Computed values

At the HSE06 level, ordered Rb$_{1.5}$K$_{0.5}$CuSb (Pm) shows a computed band gap of 1.83 eV.
According to r2SCAN, Co$_2$HfSi$_2$ (I4/mmm) (+2% uniaxial strain parallel to [110]) has a volume of 13.2 Å3/atom.
At the r2SCAN level, the (001) Ho₃Ag₄Sn₄ surface (Immm) (a half-occupied layer of Ho termination above 2 Ag and, on the other side, a half-occupied layer of Ho termination above HoSn₂) shows an averaged surface energy E$_{surf}$ of 1.13 J/m2 and a directionally averaged mean tensile surface stress f of 0.6 N/m.
At the r2SCAN+rVV10 with HSE06 band edges level, a film of orthorhombic ZrGe$_2$ (010) on cubic ZnSe (110) (remark: this method failed a lab check: a barrier's change between two metals on one substrate) shows a φ$_{Bn}$ of 0.85 eV and a φ$_{Bp}$ of 1.49 eV.
At the HSE06 level, Au$_2$CuAl$_3$ (P$\bar{3}$m1) shows a minimum optical phonon frequency ω$_{min}$ at the Γ point (imaginary modes negative) of 13.36 cm^-1.
According to r2SCAN, the random-alloy phase of Mo$_x$Cr$_{1-x}$Si$_2$ (x = 0.119) (P6$_2$22) has an average nearest-neighbor distance d(Mo–Si) of 2.55 Å and an average nearest-neighbor distance d(Cr–Si) of 2.50 Å.
At the PBEsol level, TaPd$_6$In (P4/mmm) shows a C$_{33}$ of 280.6 GPa, a C$_{44}$ of 103.7 GPa, a Poisson's ratio (Voigt–Reuss–Hill average) of 0.304, a polycrystalline P-wave velocity of 5.004 km s⁻¹, a transverse wave speed c$_T$ in a polycrystalline solid of 2.655 km s⁻¹ and an elastic Debye temperature θ$_D$ of 356.0 K.
According to r2SCAN+rVV10 shifted to the HSE06 gap, RbPrHgSe3 (Cmcm) has an a-axis refractive index at 589 nm of 2.80, a refractive index n$_b$ at 589 nm of 2.62 and a refractive index along the c axis at 589 nm of 2.81.
At the WC level, a neutral K vacancy in K2NaI3 (Immm) (30-atom cell) (remark: doubtful: the moment doesn't fit the electron count, so bands are partly filled on this k-mesh) shows a computed widest gap in the density of states around E$_F$ of 3.828 eV and a computed energy separation between the highest filled and lowest empty states of 0.000 eV.
At the r2SCAN level, TaAuZn$_2$ (P4mm) shows an average Ta Bader charge of 0.84 e, an average Au Bader charge of -0.82 e and an average Zn Bader charge of -0.01 e.
According to r2SCAN+U, Sr2Mn2O5 (Cmmm) has an electron effective mass along a of 0.83 mₑ, an electron effective mass along c of 1.7 mₑ and an electron m* (∥ b) of 4.2 mₑ.
At the r2SCAN level, Mg$_3$Pd$_3$Zn$_2$ (Immm) (remark: metallic, and in good metals electrons carry most of the heat) shows a ratio of bulk modulus to shear modulus of 2.34, a longitudinal sound velocity of 4.76 km s⁻¹, a transverse acoustic velocity of 2.48 km s⁻¹, a mean sound speed of 2.78 km s⁻¹, a Θ$_D$ of 333 K and a minimum lattice thermal conductivity κ$_{min}$ of 0.88 W m-1 K-1.
At the r2SCAN level, CaCe2PN5 (I4/mcm) shows a cerium 5d occupation number per atom of 1.7, a band center ε_5d − E$_{VBM}$ of occupied Ce states of -3.41 eV, a cerium 4f occupation number per atom of 1.0, a band center ε_4f − E$_{VBM}$ of occupied Ce states of -1.59 eV, a phosphorus 3p occupation number per atom of 1.1 and a band center ε_3p − E$_{VBM}$ of occupied P states of -5.35 eV.
According to r2SCAN+rVV10, a film of cubic LaTe (100) on orthorhombic MgSiN$_2$ (010) (remark: this method failed a lab check: work of separation) has a work per unit area to separate the interface into two free surfaces of 1.04 J/m2.
According to HSEsol, orthorhombic SmCrO$_3$ has a ΔE$_f$ of -3.15 eV per atom.
At the r2SCAN level, V$_2$W$_5$ (C2/m) shows a free-carrier plasma energy without interband screening of 6.64 eV, a smallest eigenvalue of the unscreened plasma frequency tensor of 6.49 eV, a negative of the ratio of the real to the imaginary part of the permittivity at 633 nm of 0.04, an α$_s$ (opaque sample) of 37 %, a daylight transmittance of a 10 nm film of 19 % and an energy width ΔE of the hyperbolic window of 0.00 eV.
According to r2SCAN+rVV10, Fd-3m HfW2(110) on F-43m ScPtSb(110) (remark: this method failed a lab check: work of separation) has a work per unit area to separate the interface into two free surfaces of 3.34 J/m2.
At the r2SCAN level, a (110)-oriented NdMgSn surface (I4/mmm) (outermost layer half a layer of Mg, subsurface NdSn) shows a shift of the outer Mg atoms toward the vacuum, relative to the slab midplane of -0.27 Å.
According to r2SCAN, CaGa$_2$O$_4$ (Pna2$_1$) has a second-order elastic constant C$_{11}$ of 176 GPa, a second-order elastic constant C$_{12}$ of 61.2 GPa, a second-order elastic constant C$_{13}$ of 78.2 GPa, a second-order elastic constant C$_{22}$ of 121 GPa, a second-order elastic constant C$_{23}$ of 37.3 GPa and a second-order elastic constant C$_{33}$ of 167 GPa.
According to r2SCAN, Sr$_3$AgIn$_3$ (C2/m) has a main component V$_{zz}$ of the EFG tensor at Ag of -9.47 ×10²¹ V/m² and an asymmetry parameter of the electric field gradient at Ag of 0.25.
At the r2SCAN level, MgFeRh2C (P4/mmm) shows a largest sphere-integrated spin magnetic moment of 2.43 μ_B.
At the r2SCAN level, Si$_4$CSn$_2$Ge (P1) (Cm-ordered, unlike-pair fraction 33%) shows an a-axis lattice constant of 3.713 Å, a unit-cell edge length b of 6.947 Å, a lattice constant c of 6.737 Å, a mass density of 4.375 g/cm^3 and a nearest-neighbor distance averaged over all atoms of 2.241 Å.
In the lab, P2O5 (Fdd2) shows a formation enthalpy of -3096 kJ/mol for P4O10 (orthorhombic, 298 K). According to r2SCAN, O-form P$_2$O$_5$ has a ΔE$_f$ of -2.11 eV per atom.
According to r2SCAN+U+rVV10, CrF$_3$·3H$_2$O (R3m) has a fluorine 2p occupation number per atom of 5.6 and a band center ε_2p − E$_{VBM}$ of occupied F states of -3.52 eV.